Calculated properties

compound & space group & functional & result & experimental value \\
\hline
triclinic Zn2MgBaF8 & P-1, #2 & r2SCAN shifted to the HSE06 gap & refractive index at long wavelengths 1.46; electronic permittivity 2.12; refractive index at 589 nm 1.46; birefringence at long wavelengths 0.030; birefringence at 589 nm 0.031; Abbe number 92 & - \\
triclinic FeTi5P6O24 & P1, #1 & r2SCAN+U shifted to the HSE06 gap & refractive index at long wavelengths 2.00; electronic permittivity 4.02; refractive index at 589 nm 1.61; birefringence at long wavelengths 0.453; birefringence at 589 nm 0.629; onset of direct absorption at 1 per μm 1.32 eV & - \\
orthorhombic Bi3O4Br & Pnna, #52 & r2SCAN shifted to the HSE06 gap & refractive index at long wavelengths 2.25; electronic permittivity 5.08; refractive index at 589 nm 2.35; birefringence at long wavelengths 0.033; birefringence at 589 nm 0.034; Abbe number 18 & - \\
orthorhombic UBaS3 & Imma, #74 & r2SCAN+rVV10 shifted to the HSE06 gap & refractive index at long wavelengths 2.40; electronic permittivity 5.78; birefringence at long wavelengths 0.040; birefringence at 589 nm 0.119; onset of direct absorption at 1 per μm 2.31 eV & - \\
orthorhombic PaCr2ZnO8 & F222, #22 & r2SCAN+U shifted to the HSE06 gap & refractive index at long wavelengths 2.32; electronic permittivity 5.40; refractive index at 589 nm 2.83; birefringence at long wavelengths 0.300; birefringence at 589 nm 1.057; onset of direct absorption at 1 per μm 2.20 eV & - \\
Cs3BS3 & P21/c & r2SCAN+rVV10 shifted to the HSE06 gap & refractive index at long wavelengths 1.91; electronic permittivity 3.65; refractive index at 589 nm 1.97; birefringence at long wavelengths 0.070; birefringence at 589 nm 0.084; Abbe number 20 & - \\
C28H18Br4CoF2N2O2 & C2 & r2SCAN+rVV10 shifted to the HSE06 gap & refractive index at long wavelengths 1.82; electronic permittivity 3.32; refractive index at 589 nm 1.87; birefringence at long wavelengths 0.271; birefringence at 589 nm 0.308; Abbe number 20 & - \\
cubic BeTe & F-43m, #216 & r2SCAN shifted to the HSE06 gap with spin–orbit coupling & refractive index at long wavelengths 2.59; electronic permittivity 6.70; refractive index at 589 nm 2.73; onset of direct absorption at 1 per μm 4.16 eV; calculated onset above band gap 1.76 eV; onset of direct absorption at 10 per μm 4.35 eV & refractive index = 2.65 (at 589 nm), electronic permittivity = 7 (zinc blende, 298 K, infrared reflection) \\
monoclinic HfSrTe3 & C2/m, #12 & r2SCAN shifted to the HSE06 gap with spin–orbit coupling & refractive index at long wavelengths 2.88; electronic permittivity 8.28; refractive index at 589 nm 3.88; birefringence at long wavelengths 0.292; birefringence at 589 nm 1.141; onset of direct absorption at 1 per μm 1.66 eV & - \\
rhombohedral Ac3Na4SbS8 & R-3m, #166 & r2SCAN+rVV10 shifted to the HSE06 gap & refractive index at long wavelengths 2.41; electronic permittivity 5.81; refractive index at 589 nm 2.62; birefringence at long wavelengths 0.156; birefringence at 589 nm 0.222; Abbe number 7.4 & - \\
C6H9ClN2O6S & P21 & r2SCAN+rVV10 shifted to the HSE06 gap & refractive index at long wavelengths 1.72; electronic permittivity 2.96; refractive index at 589 nm 1.75; birefringence at long wavelengths 0.133; birefringence at 589 nm 0.152; Abbe number 32 & - \\
KCuCoBr5 & C2/c & r2SCAN+U+rVV10 shifted to the HSE06 gap & refractive index at long wavelengths 2.07; electronic permittivity 4.29; refractive index at 589 nm 1.62; birefringence at long wavelengths 0.462; birefringence at 589 nm 0.528; onset of direct absorption at 1 per μm 1.95 eV & - \\
triclinic UCoI6 & P-1, #2 & r2SCAN+U+rVV10 shifted to the HSE06 gap & refractive index at long wavelengths 2.12; electronic permittivity 4.49; refractive index at 589 nm 2.22; birefringence at long wavelengths 0.121; birefringence at 589 nm 0.156; onset of direct absorption at 1 per μm 2.65 eV & - \\
monoclinic C6H13O3PSe & Cc, #9 & r2SCAN+rVV10 shifted to the HSE06 gap & refractive index at long wavelengths 1.63; electronic permittivity 2.65; refractive index at 589 nm 1.65; birefringence at long wavelengths 0.029; birefringence at 589 nm 0.031; Abbe number 50 & - \\
monoclinic Bi3S4Cl & C2/m, #12 & r2SCAN+rVV10 shifted to the HSE06 gap & refractive index at long wavelengths 3.44; electronic permittivity 11.8; refractive index at 589 nm 4.32; birefringence at long wavelengths 0.180; birefringence at 589 nm 0.678; onset of direct absorption at 1 per μm 1.67 eV & - \\
CsCuVCl6 & C2 & r2SCAN+U+rVV10 shifted to the HSE06 gap & refractive index at long wavelengths 1.77; electronic permittivity 3.13; refractive index at 589 nm 1.84; birefringence at long wavelengths 0.132; birefringence at 589 nm 0.175; onset of direct absorption at 1 per μm 2.62 eV & - \\
tetragonal PdRbPS4 & I4/mcm, #140 & r2SCAN+rVV10 shifted to the HSE06 gap & refractive index at long wavelengths 2.09; electronic permittivity 4.37; refractive index at 589 nm 2.20; birefringence at long wavelengths 0.441; birefringence at 589 nm 0.570; onset of direct absorption at 1 per μm 3.21 eV & - \\
tetragonal UTlKO4 & I4mm, #107 & r2SCAN shifted to the HSE06 gap with spin–orbit coupling & refractive index at long wavelengths 2.02; electronic permittivity 4.10; refractive index at 589 nm 2.08; birefringence at long wavelengths 0.044; birefringence at 589 nm 0.031; Abbe number 23 & - \\
trigonal HfLi2F6 & P-31m, #162 & r2SCAN shifted to the HSE06 gap & refractive index at long wavelengths 1.49; electronic permittivity 2.22; refractive index at 589 nm 1.50; birefringence at long wavelengths 0.005; birefringence at 589 nm 0.005; Abbe number 99 & - \\
triclinic C12H15Cl2CoN4O & P-1, #2 & r2SCAN+rVV10 shifted to the HSE06 gap & refractive index at long wavelengths 1.82; electronic permittivity 3.31; refractive index at 589 nm 1.87; birefringence at long wavelengths 0.164; birefringence at 589 nm 0.186; Abbe number 20 & - \\
monoclinic C11H9N5O & P21, #4 & r2SCAN+rVV10 shifted to the HSE06 gap & refractive index at long wavelengths 1.81; electronic permittivity 3.28; refractive index at 589 nm 1.86; birefringence at long wavelengths 0.209; birefringence at 589 nm 0.224; Abbe number 22 & - \\
tetragonal TiSrBaO4 & I4mm, #107 & r2SCAN shifted to the HSE06 gap & refractive index at long wavelengths 2.08; electronic permittivity 4.35; refractive index at 589 nm 2.15; birefringence at long wavelengths 0.045; birefringence at 589 nm 0.047; Abbe number 24 & - \\
orthorhombic CuH3IO6·H2O & P212121, #19 & r2SCAN+rVV10 shifted to the HSE06 gap & refractive index at long wavelengths 1.76; electronic permittivity 3.09; refractive index at 589 nm 1.79; birefringence at long wavelengths 0.132; birefringence at 589 nm 0.145; Abbe number 34 & - \\
orthorhombic MnZn3O4 & Pmn21, #31 & r2SCAN+U shifted to the HSE06 gap & refractive index at long wavelengths 1.98; electronic permittivity 3.93; refractive index at 589 nm 2.07; birefringence at long wavelengths 0.004; birefringence at 589 nm 0.109; onset of direct absorption at 1 per μm 1.68 eV & - \\